First-principles data

When VI2Br (C2/m) is calculated with r2SCAN+rVV10, the ρ is 4.84 g cm⁻³, the decomposition energy (negative if stable) is 6 meV atom⁻¹ and the E_coh is 3.18 eV atom⁻¹.
We ran r2SCAN+U on NaFeF₄ (sodium tetrafluoroferrate) (P2₁/c) and found that its ρ is 3.34 g cm⁻³ and its decomposition energy (negative if stable) is -5 meV atom⁻¹. In the lab, NaFeF4 (NaNbO2F2 type, P21/c) shows a density of 3.28 g/cm³ (single crystal, measured density).
When GaRh₃Y₂ (R3̄m) is calculated with r2SCAN, the ρ is 8.68 g cm⁻³, the E_coh is 5.47 eV atom⁻¹ and the N(EF) is 0.45 per eV per atom.
We ran r2SCAN on Ga₂NiTa₃Hf₃ (P6̄2m) and found that its ρ is 13.22 g cm⁻³, its decomposition energy (negative if stable) is 74 meV atom⁻¹, its E_coh is 6.26 eV atom⁻¹ and its N(EF) is 0.63 per eV per atom.
When CsSnBr₃ (cesium tin bromide) (I4/mcm) is calculated with r2SCAN+rVV10, the ρ is 4.29 g cm⁻³, the decomposition energy (negative if stable) is 1 meV atom⁻¹ and the E_coh is 3.09 eV atom⁻¹.
When Se (selenium) (R3̄m) is calculated with PBE, the ρ is 4.86 g cm⁻³, the decomposition energy (negative if stable) is 173 meV atom⁻¹ and the E_coh is 2.46 eV atom⁻¹. In experiments on Se (P3121), the cohesive energy is 2.35 eV per atom (sublimation energy). In experiments on Se (grey, P3121), the density is 4810 kg/m³.
We ran r2SCAN on Sc₃LiC₄ (Immm) and found that its ρ is 3.38 g cm⁻³, its decomposition energy (negative if stable) is 13 meV atom⁻¹, its E_coh is 5.99 eV atom⁻¹ and its N(EF) is 0.44 per eV per atom.
When NbLi₃S₄ (I4̄2m) is calculated with r2SCAN, the ρ is 2.31 g cm⁻³ and the E_coh is 4.21 eV atom⁻¹. Experiment gives NbLi3S4 (rock salt) a density of 2.92 g/cm³ (powder, mechanochemically prepared, may contain amorphous phase, gas pycnometry).